Calculated properties

- Pd₄Pt₄Ga (space group I4/mmm): DFT-r2SCAN elastic constant (C11) 304 GPa, elastic constant (C12) 152 GPa, elastic constant (C13) 204 GPa, elastic constant (C33) 270 GPa, elastic constant (C44) 84.7 GPa, elastic constant (C66) 37.8 GPa
- ErCu₄Al₈ (space group I4/mmm): DFT-r2SCAN elastic constant (C11) 209 GPa, elastic constant (C12) 73.5 GPa, elastic constant (C13) 62.6 GPa, elastic constant (C33) 220 GPa, elastic constant (C44) 68.0 GPa, elastic constant (C66) 82.7 GPa
- Ba₃Pd₄In₄ (space group Immm): DFT-r2SCAN elastic constant (C11) 81.3 GPa, elastic constant (C12) 63.5 GPa, elastic constant (C13) 38.7 GPa, elastic constant (C22) 75.6 GPa, elastic constant (C23) 29.3 GPa, elastic constant (C33) 106 GPa
- ZrRhIn (space group P-62m): DFT-r2SCAN elastic constant (C11) 191 GPa, elastic constant (C12) 140 GPa, elastic constant (C13) 135 GPa, elastic constant (C33) 125 GPa, elastic constant (C44) 70.9 GPa
- YHf₄Ru₅ (space group P4/mmm): DFT-r2SCAN elastic constant (C11) 365 GPa, elastic constant (C12) 99.6 GPa, elastic constant (C13) 96.8 GPa, elastic constant (C33) 351 GPa, elastic constant (C44) 74.6 GPa, elastic constant (C66) 77.9 GPa
- Fe2Ir (space group C2/m): DFT-r2SCAN elastic constant (C44) 142 GPa, elastic constant (C55) 102 GPa, elastic constant (C66) 140 GPa, elastic constant (C15) -40.3 GPa, elastic constant (C25) 0.4 GPa, elastic constant (C35) 48.6 GPa
- Ta₂NbTe₆ (space group C2/m): r2SCAN+rVV10 elastic constant (C11) 49.2 GPa, elastic constant (C12) 25.7 GPa, elastic constant (C13) 22.9 GPa, elastic constant (C22) 104 GPa, elastic constant (C23) 21.3 GPa, elastic constant (C33) 109 GPa
- Mg3ZnGa12 (space group P4/mmm): DFT-r2SCAN elastic constant (C11) 79.4 GPa, elastic constant (C12) 49.9 GPa, elastic constant (C13) 48.6 GPa, elastic constant (C33) 83.9 GPa, elastic constant (C44) 1.6 GPa, elastic constant (C66) 12.5 GPa
- SrZnSn (space group P6₃/mmc): DFT-r2SCAN elastic constant (C11) 113 GPa, elastic constant (C12) 23.3 GPa, elastic constant (C13) 21.2 GPa, elastic constant (C33) 53.9 GPa, elastic constant (C44) 29.3 GPa
- MgV₅O₁₀ (space group P1): r2SCAN+U elastic constant (C11) 174 GPa, elastic constant (C12) 116 GPa, elastic constant (C13) 120 GPa, elastic constant (C22) 259 GPa, elastic constant (C23) 111 GPa, elastic constant (C33) 303 GPa
- Ba2MgIn2As4 (space group C2/m): r2SCAN+rVV10 elastic constant (C46) 7.8 GPa
- HfCoRu₂B (space group P4/mmm): DFT-r2SCAN elastic constant (C11) 479 GPa, elastic constant (C12) 120 GPa, elastic constant (C13) 110 GPa, elastic constant (C33) 450 GPa, elastic constant (C44) 102 GPa, elastic constant (C66) 132 GPa
- Ba₂Zn₇F₁₈ (space group P-1): DFT-r2SCAN elastic constant (C44) 34.1 GPa, elastic constant (C55) 33.0 GPa, elastic constant (C66) 33.4 GPa, elastic constant (C14) 2.1 GPa, elastic constant (C15) -9.1 GPa, elastic constant (C16) 1.3 GPa
- Pd3Pt3Sn2 (space group Pmmm): DFT-r2SCAN elastic constant (C44) 79.8 GPa, elastic constant (C55) 80.5 GPa, elastic constant (C66) 84.0 GPa
- Tb₃Pt₂Ga₉ (space group Immm): DFT-r2SCAN elastic constant (C44) 73.9 GPa, elastic constant (C55) 84.0 GPa, elastic constant (C66) 41.7 GPa
- Sc₂AlMoO₆ (space group R3): r2SCAN+U and HSE06 elastic constant (C11) 347 GPa, elastic constant (C12) 172 GPa, elastic constant (C13) 141 GPa, elastic constant (C33) 269 GPa, elastic constant (C44) 103 GPa, elastic constant (C14) -2.6 GPa
- ordered CaIn₀.₅Al₀.₅ (space group Amm2): DFT-r2SCAN elastic constant (C11) 90.2 GPa, elastic constant (C12) 24.5 GPa, elastic constant (C13) 22.1 GPa, elastic constant (C22) 36.0 GPa, elastic constant (C23) 24.5 GPa, elastic constant (C33) 80.5 GPa
- RbK₂AgO₂ (space group Pnnm): DFT-r2SCAN elastic constant (C44) 14.8 GPa, elastic constant (C55) 13.9 GPa, elastic constant (C66) 26.9 GPa
- Hf₅NbSi₄ (space group P4/m): DFT-r2SCAN elastic constant (C16) -3.3 GPa
- Sr₂MgPd₄Si₃ (space group P-4m2): DFT-r2SCAN elastic constant (C11) 135 GPa, elastic constant (C12) 66.4 GPa, elastic constant (C13) 83.3 GPa, elastic constant (C33) 120 GPa, elastic constant (C44) 44.3 GPa, elastic constant (C66) 24.4 GPa
- Ca3La2Ir2 (space group C2/m): DFT-r2SCAN elastic constant (C46) -4.2 GPa
- Ca₂RhPdP₂ (space group Pmc2₁): DFT-r2SCAN elastic constant (C44) 57.1 GPa, elastic constant (C55) 39.2 GPa, elastic constant (C66) 29.7 GPa
- Mg₈InGa₂ (space group P-1): DFT-r2SCAN elastic constant (C24) -0.2 GPa, elastic constant (C25) 0.4 GPa, elastic constant (C26) -0.6 GPa, elastic constant (C34) 1.2 GPa, elastic constant (C35) -1.6 GPa, elastic constant (C36) 1.5 GPa
- Mn₃In₂Sb₃O₁₄ (space group C2/m): r2SCAN+U elastic constant (C44) 99.3 GPa, elastic constant (C55) 91.7 GPa, elastic constant (C66) 76.8 GPa, elastic constant (C15) 23.4 GPa, elastic constant (C25) -11.6 GPa, elastic constant (C35) 14.6 GPa
- MgPd₃Ag (space group C2/c): DFT-r2SCAN elastic constant (C11) 214 GPa, elastic constant (C12) 106 GPa, elastic constant (C13) 81.5 GPa, elastic constant (C22) 206 GPa, elastic constant (C23) 95.2 GPa, elastic constant (C33) 223 GPa
- CuAu₂Zn₄ (space group R-3m): DFT-r2SCAN elastic constant (C11) 151 GPa, elastic constant (C12) 116 GPa, elastic constant (C13) 88.7 GPa, elastic constant (C33) 148 GPa, elastic constant (C44) 15.5 GPa, elastic constant (C14) -11.2 GPa
- MnBO₃ (space group R-3): r2SCAN+U elastic constant (C15) -2.1 GPa
- C₄H₄Li₂O₆ (space group C222₁): r2SCAN+rVV10 and r2SCAN elastic constant (C11) 87.2 GPa, elastic constant (C12) 38.8 GPa, elastic constant (C13) 27.3 GPa, elastic constant (C22) 53.3 GPa, elastic constant (C23) 18.5 GPa, elastic constant (C33) 34.7 GPa
- Zr₃C₂As (space group P6₃/mmc): DFT-r2SCAN elastic constant (C11) 325 GPa, elastic constant (C12) 106 GPa, elastic constant (C13) 120 GPa, elastic constant (C33) 343 GPa, elastic constant (C44) 151 GPa
- ordered CaSe₀.₈S₀.₂ (space group Immm): r2SCAN+rVV10 elastic constant (C44) 30.8 GPa, elastic constant (C55) 53.3 GPa, elastic constant (C66) 30.9 GPa
- CaLa₂PdIn₃Ge₂ (space group Amm2): DFT-r2SCAN elastic constant (C11) 127 GPa, elastic constant (C12) 46.3 GPa, elastic constant (C13) 42.2 GPa, elastic constant (C22) 104 GPa, elastic constant (C23) 46.8 GPa, elastic constant (C33) 104 GPa
- NiZr₃S₆ (space group R-3): DFT-r2SCAN elastic constant (C15) -12.1 GPa